When SrCoO3 (Cmcm) is calculated with r²SCAN+U, the unit cell volume (20 atoms) is 317.2 Å³. When NbGa4O8 (C2/m) is calculated with r²SCAN, the unit cell volume is 298.7 Å³ and the number of atoms in the cell is 26. When TaSe3 (P21/m) is calculated with optB86b-vdW, the unit cell volume (32 atoms) is 689.6 Å³ and the volume per atom is 21.55 Å³. When Sc3MgS (Cmmm) is calculated with GGA-PBEsol, the unit cell volume (Z = 4) is 445.8 Å³. When Al2Ac (P6/mmm) is calculated with r²SCAN, the unit cell volume is 84.30 Å³ and the number of formula units Z is 1. When YScO4 (P2/c) is calculated with r²SCAN, the unit cell volume (Z = 4) is 280.1 Å³. We ran r²SCAN on LaCo2C2 (I4/mmm) and found that its unit cell volume (10 atoms) is 121.0 Å³. We ran GGA-PBE on rock salt HfC (Fm-3m) and found that its unit cell volume (Z = 4) is 99.82 Å³. When SnGeO4 (Cmmm) is calculated with r²SCAN, the unit cell volume is 128.7 Å³ and the number of formula units Z is 2. When Cd3Pd3P2 (Pm) is calculated with GGA-PBE, the unit cell volume is 148.8 Å³, the number of formula units Z is 1 and the volume per atom is 18.60 Å³. When C16H14CdO7 (P-1) is calculated with r²SCAN+rVV10, the unit cell volume (76 atoms) is 678.7 Å³. When In5Sb3S3 (Pmm2) is calculated with GGA-PBEsol, the unit cell volume is 359.5 Å³ and the number of atoms in the cell is 11. When Ag6Si (P4/mmm) is calculated with r²SCAN, the unit cell volume (Z = 1) is 124.0 Å³ and the volume per atom is 17.71 Å³. We ran PBE+U on GdTi2F11 (Ibam) and found that its unit cell volume is 764.4 Å³ and its number of atoms in the cell is 56. We ran r²SCAN on Au4Pd7Zr (P-1) and found that its unit cell volume (Z = 1) is 193.7 Å³ and its volume per atom is 16.14 Å³. When PbCdK2O4 (I-42m) is calculated with r²SCAN, the unit cell volume is 313.6 Å³, the number of atoms in the cell is 16 and the volume per atom is 19.60 Å³. We ran r²SCAN on Na2Al2O7B2 (P-31c) and found that its unit cell volume is 306.8 Å³, its number of atoms in the cell is 26 and its volume per atom is 11.80 Å³. We ran rev-vdW-DF2 on Hf2TaC3 (Immm) and found that its unit cell volume is 142.5 Å³, its number of atoms in the cell is 12 and its volume per atom is 11.87 Å³. When In2Lu2SeS5 (Cm) is calculated with rev-vdW-DF2, the unit cell volume is 503.5 Å³ and the number of formula units Z is 2. We ran PET-OMAD-S (machine-learned potential) on hexagonal diamond Si and found that its unit cell volume (4 atoms) is 80.13 Å³. When CaPdRhGeP (C2) is calculated with MACE-MPA-0 (machine-learned potential), the unit cell volume is 174.7 Å³ and the number of atoms in the cell is 10. We ran r²SCAN+rVV10 on BiIrSe (P213) and found that its unit cell volume is 252.4 Å³ and its number of formula units Z is 4. We ran r²SCAN+U on MnCs3O3 (P21/c) and found that its unit cell volume is 661.9 Å³, its number of formula units Z is 4 and its volume per atom is 23.64 Å³. We ran PET-OMAD-S (machine-learned potential) on chalcopyrite SnCdP2 (I-42d) and found that its unit cell volume (Z = 4) is 400.8 Å³.